Calculated properties

cubic TiN(100) grown on rhombohedral CaCN2(01-12); r²SCAN+rVV10; shortest distance across the interface: 2.33 angstrom; interface dipole: 0.483 eV
orthorhombic rubidium lanthanum copper selenide (RbLa2CuSe4) (Cmcm, orthorhombic); r²SCAN+rVV10; formation energy per atom: -1.82 eV/atom
Pnma SnS(100) on R-3m KDyS2(10-14); r²SCAN+rVV10 with HSE06 band edges (remark: 4f levels left out); VBO (film − the substrate): 1.29 eV; CBO (film − the substrate): -0.644 eV
NiCo2F6 (P42/mnm); r²SCAN+U; average atomic basin volume of nickel from Bader analysis: 8.8 Å³; average atomic basin volume of cobalt from Bader analysis: 9.2 Å³; average atomic basin volume of fluorine from Bader analysis: 12.7 Å³
monoclinic MgSrGe2O6 (C2/c, monoclinic), electrons; r²SCAN + SOC; maximum PF/τ at 300 K: 2.6 ×10¹⁰ W/(m K² s); maximum PF/τ at 600 K: 7.2 ×10¹⁰ W/(m K² s); maximum PF/τ at 900 K: 13 ×10¹⁰ W/(m K² s)
trigonal Sc3CS2 (P-3m1, trigonal); DFT-r2SCAN; formation energy per atom: -1.74 eV/atom
K2PdP2S6 (Pnma); r²SCAN+rVV10; atomic volume: 24.8 Å³/atom
hexagonal Y-Rh-Au-In compound Y3RhAu2In3 (P-62m, hexagonal); DFT-r2SCAN; Drude plasma frequency: 3.74 eV; RMS Fermi velocity: 4.72 ×10⁵ m/s; ρλ: 17.5 ×10⁻¹⁶ Ω m²; minimum plasma frequency: 2.79 eV; max. plasma freq.: 5.14 eV; ρλ product along the best axis: 8.84 ×10⁻¹⁶ Ω m²
triclinic strontium cobalt palladium oxide (Sr2CoPdO6) (P-1, triclinic); r²SCAN+U; incompressibility: 119 GPa
tetragonal RuLaGeF (P4/nmm, tetragonal); DFT-r2SCAN; (ρλ)_max (worst transport axis): 80.0 ×10⁻¹⁶ Ω m²
tetragonal zinc molybdenum oxide (Zn3MoO4) (P-4m2, tetragonal); r²SCAN+U; magnetic moment: 0.00 μB per atom
Cd5Te4Se (R3m); r²SCAN+rVV10; elastic shear modulus: 14 GPa; elastic modulus (E): 37 GPa